Compound	Space group	System	Method	Remark	Result
hexagonal Mg₁₄CuGa	P6̄m2	-	DFT (r2SCAN)	metallic, and in good metals electrons carry most of the heat	bulk modulus divided by modulus of rigidity 1.77; longitudinal wave speed cL 5.72 km/s; transverse acoustic velocity 3.25 km/s; mean acoustic wave velocity 3.61 km/s; Debye temperature (ΘD) 390 K; κph,min 0.90 W m⁻¹ K⁻¹
hexagonal La₃Y₂Sn₃	P6₃/mcm	-	DFT (r2SCAN)	-	La 5d partial density of states at the Fermi level per eV per La atom 0.65; La 4f partial density of states at the Fermi level per eV per La atom 0.050; Y 4d partial density of states at the Fermi level per eV per Y atom 0.75; Sn 5s partial density of states at the Fermi level per eV per Sn atom 0.006; Sn 5p partial density of states at the Fermi level per eV per Sn atom 0.096
orthorhombic SrLaInO₄	Pca2₁	Li at the Sr position	r²SCAN with HSE06 band edges	-	emission bandwidth at 300 K for electron capture by a center of charge 0 0.63 eV
Cu4Zn3Si	R-3m	start: r²SCAN	G0W0@r²SCAN	-	G0W0 electron lifetime at 2 eV 20.6 fs; hot-electron inelastic mean free path at 2 eV calculated with G0W0 20.3 nm; G0W0 hole lifetime at 2 eV 18.3 fs; hole λ_inel (2 eV, G₀W₀) 13.3 nm; hot-electron inelastic mean free path at 5 eV calculated with G0W0 4.0 nm
Im3̄m W(110)/C2/m Y₂Si₂O₇(010) junction	-	-	r²SCAN+rVV10	-	shortest interatomic distance across the interface 2.17 angstrom; interface dipole Δ 3.19 eV
triclinic C₁₁H₈BrN₃O	P1̄	-	r²SCAN+rVV10	-	computed minimum direct band gap 2.39 eV
LaW2B6	Immm	-	DFT (r2SCAN)	-	incompressibility 250 GPa
Mg₀.₇₅Cr₀.₂₅S	Fm3̄m	disordered solid solution	DFT (r2SCAN)	-	V/N 17.4 Å³/atom